First-principles data

[r²SCAN] MoNiP₂ (No. 194), (0001)-oriented surface, Ni-terminated, with P beneath and, on the other side, P-terminated, with Mo beneath: mean surface energy = 1.97 J/m², mean tensile surface stress averaged over directions = 3.0 N/m